{"compound": "Fe4CoGa5", "space_group": "P4/mmm", "system": "(001) in-plane biaxial strain of +2%, no out-of-plane cell relaxation", "method": "GGA-PBEsol", "electronic density of states near the Fermi level (within about 0.2 eV) [states/eV per atom]": 1.009, "degree of spin polarisation around E_F [%]": -68.41, "largest local magnetic moment (spin contribution) [μB]": 0.831, "total energy per atom referenced to zero strain [meV per atom]": 11.13, "mean biaxial stress (tension positive) [GPa]": 7.743}
{"compound": "MgPtPdSi", "space_group": "Pmmm", "system": "cell parameters taken from MgPtPdGe", "method": "mBEEF", "electronic density of states near the Fermi level (within about 0.2 eV) [states/eV per atom]": 0.433, "average Fermi velocity [10⁵ m/s]": 6.591}